r2SCAN+U gives monoclinic CoPdO4 (space group No. 14) a free-carrier plasma frequency of 1.93 eV, a Fermi velocity v_F (rms) of 1.68 ×10⁵ m/s, a resistivity–mean free path product (ρλ) of 23.4 ×10⁻¹⁶ Ω m², a smallest principal plasma frequency of 1.60 eV, a largest principal value of ω_p of 2.27 eV and a figure of merit ρλ along the optimal transport axis of 18.5 ×10⁻¹⁶ Ω m².
DFT-r2SCAN gives NiRh2Pd (space group P4/mmm) a free-carrier plasma frequency of 7.08 eV, a Fermi velocity v_F (rms) of 4.75 ×10⁵ m/s, a resistivity–mean free path product (ρλ) of 5.52 ×10⁻¹⁶ Ω m², a smallest principal plasma frequency of 6.49 eV, a largest principal value of ω_p of 7.36 eV and a figure of merit ρλ along the optimal transport axis of 5.07 ×10⁻¹⁶ Ω m².
DFT-r2SCAN predicts that hexagonal Ti10Ge3As3 (space group No. 189) has a free-carrier plasma frequency of 2.39 eV, a Fermi velocity v_F (rms) of 2.32 ×10⁵ m/s, a resistivity–mean free path product (ρλ) of 21.8 ×10⁻¹⁶ Ω m², a smallest principal plasma frequency of 1.65 eV, a largest principal value of ω_p of 3.42 eV and a figure of merit ρλ along the optimal transport axis of 11.8 ×10⁻¹⁶ Ω m².
DFT-r2SCAN predicts that hexagonal Gd3Mg3InGa2 (space group No. 189) has a free-carrier plasma frequency of 1.26 eV, a Fermi velocity v_F (rms) of 3.55 ×10⁵ m/s, a resistivity–mean free path product (ρλ) of 114 ×10⁻¹⁶ Ω m², a smallest principal plasma frequency of 0.91 eV, a largest principal value of ω_p of 1.76 eV and a figure of merit ρλ along the optimal transport axis of 62.1 ×10⁻¹⁶ Ω m².
DFT-r2SCAN gives trigonal Ti2Ni3Zn (space group No. 164) a free-carrier plasma frequency of 2.68 eV, a Fermi velocity v_F (rms) of 2.17 ×10⁵ m/s, a resistivity–mean free path product (ρλ) of 15.9 ×10⁻¹⁶ Ω m², a smallest principal plasma frequency of 2.60 eV, a largest principal value of ω_p of 2.85 eV and a figure of merit ρλ along the optimal transport axis of 14.4 ×10⁻¹⁶ Ω m².
DFT-r2SCAN gives monoclinic Ba3CuIn2 (space group No. 15) a free-carrier plasma frequency of 1.81 eV, a Fermi velocity v_F (rms) of 2.58 ×10⁵ m/s, a resistivity–mean free path product (ρλ) of 41.4 ×10⁻¹⁶ Ω m², a smallest principal plasma frequency of 1.21 eV, a largest principal value of ω_p of 2.41 eV and a figure of merit ρλ along the optimal transport axis of 25.0 ×10⁻¹⁶ Ω m².
DFT-r2SCAN predicts that orthorhombic ScAuAl2 (space group No. 63) has a free-carrier plasma frequency of 4.55 eV, a Fermi velocity v_F (rms) of 5.56 ×10⁵ m/s, a resistivity–mean free path product (ρλ) of 14.8 ×10⁻¹⁶ Ω m², a smallest principal plasma frequency of 2.90 eV, a largest principal value of ω_p of 5.77 eV and a figure of merit ρλ along the optimal transport axis of 10.2 ×10⁻¹⁶ Ω m².
DFT-r2SCAN predicts that orthorhombic Ti4Ir3Zn (space group No. 69) has a free-carrier plasma frequency of 3.58 eV, a Fermi velocity v_F (rms) of 2.99 ×10⁵ m/s, a resistivity–mean free path product (ρλ) of 12.5 ×10⁻¹⁶ Ω m², a smallest principal plasma frequency of 3.14 eV, a largest principal value of ω_p of 3.80 eV and a figure of merit ρλ along the optimal transport axis of 10.9 ×10⁻¹⁶ Ω m².
DFT-r2SCAN gives TiV5Mo2 (space group I4/mmm) a free-carrier plasma frequency of 6.31 eV, a Fermi velocity v_F (rms) of 4.38 ×10⁵ m/s, a resistivity–mean free path product (ρλ) of 6.19 ×10⁻¹⁶ Ω m², a smallest principal plasma frequency of 6.27 eV, a largest principal value of ω_p of 6.33 eV and a figure of merit ρλ along the optimal transport axis of 6.12 ×10⁻¹⁶ Ω m².
DFT-r2SCAN predicts that orthorhombic LaRuGe2 (space group No. 62) has a free-carrier plasma frequency of 2.33 eV, a Fermi velocity v_F (rms) of 3.05 ×10⁵ m/s, a resistivity–mean free path product (ρλ) of 28.7 ×10⁻¹⁶ Ω m², a smallest principal plasma frequency of 1.52 eV, a largest principal value of ω_p of 2.84 eV and a figure of merit ρλ along the optimal transport axis of 20.0 ×10⁻¹⁶ Ω m².
DFT-r2SCAN predicts that tetragonal MoPd2Ag (space group No. 123) has a free-carrier plasma frequency of 6.15 eV, a Fermi velocity v_F (rms) of 6.40 ×10⁵ m/s, a resistivity–mean free path product (ρλ) of 9.32 ×10⁻¹⁶ Ω m², a smallest principal plasma frequency of 5.20 eV, a largest principal value of ω_p of 6.58 eV and a figure of merit ρλ along the optimal transport axis of 8.45 ×10⁻¹⁶ Ω m².
DFT-r2SCAN gives orthorhombic Ba2ZnGa3 (space group No. 69) a free-carrier plasma frequency of 2.99 eV, a Fermi velocity v_F (rms) of 4.02 ×10⁵ m/s, a resistivity–mean free path product (ρλ) of 26.8 ×10⁻¹⁶ Ω m², a smallest principal plasma frequency of 1.32 eV, a largest principal value of ω_p of 3.59 eV and a figure of merit ρλ along the optimal transport axis of 19.0 ×10⁻¹⁶ Ω m².